{"formula": "Li2CdO2", "sg": "P-3m1", "xc": "derived from AMSET without the carriers' screening of phonons (r2SCAN's bands fitted to HSE06's, with spin-orbit coupling), and from the phonons' Boltzmann equation (r2SCAN)", "peak figure of merit with electrons at 900 K for the lattice scaled from 300 K": 0.0845}
{"formula": "La3AlTe6", "sg": "Cmc2_1", "xc": "derived from AMSET without the carriers' screening of phonons (r2SCAN's bands fitted to HSE06's, with spin-orbit coupling), and from the phonons' Boltzmann equation (r2SCAN+rVV10)", "peak figure of merit with electrons at 900 K for the lattice scaled from 300 K": 0.632}
{"formula": "Al2CS", "sg": "I-42d", "xc": "derived from AMSET without the carriers' screening of phonons (r2SCAN's bands fitted to HSE06's, with spin-orbit coupling), and from the phonons' Boltzmann equation (r2SCAN)", "peak figure of merit with electrons at 900 K for the lattice scaled from 300 K": 0.053}